First-principles data

With PET-OMAD-S (machine-learned potential), we obtain for Al [Fm-3m] (at 10 GPa) a G_H of 55.43 GPa, a VRH Young's modulus of 144.0 GPa, an elastic tensor component C11 of 177.1 GPa, an elastic tensor component C12 of 90.68 GPa, an elastic tensor component C44 of 65.46 GPa and a Poisson's ratio (Hill) of 0.299. In the lab, Al (Fm-3m) at ambient pressure shows a Poisson's ratio of 0.345 (isotropic). In the lab, Al (fcc, Fm-3m) at ambient pressure shows a shear modulus of 26 GPa, a Young's modulus of 72 GPa (293 K), a C11 of 108.2 GPa, a C12 of 61 GPa (single crystal, 298 K) and a C44 of 28.3 GPa (single crystal).
With PET-OMAD-S (machine-learned potential), we obtain for B₂NP [P3m1] a G_H of 160.9 GPa, a VRH Young's modulus of 385.8 GPa, an elastic tensor component C11 of 378.0 GPa, an elastic tensor component C12 of 81.39 GPa, an elastic tensor component C13 of 111.0 GPa and an elastic tensor component C33 of 615.3 GPa.
Calculations on the Ta-Ga compound TaGa₃ [I4/mmm] (keeping the TaAl₃ lattice) with PET-OMat-S (machine-learned potential) yield a G_H of 78.24 GPa, a VRH Young's modulus of 194.6 GPa, an elastic tensor component C11 of 205.5 GPa, an elastic tensor component C12 of 84.96 GPa, an elastic tensor component C13 of 73.62 GPa and an elastic tensor component C33 of 267.9 GPa.
Calculations on chalcopyrite LiGaTe2 [I-42d] with GGA-PBEsol yield a G_H of 12.40 GPa, a VRH Young's modulus of 32.63 GPa, an elastic tensor component C11 of 40.62 GPa, an elastic tensor component C12 of 20.05 GPa, an elastic tensor component C13 of 25.87 GPa and an elastic tensor component C33 of 41.50 GPa.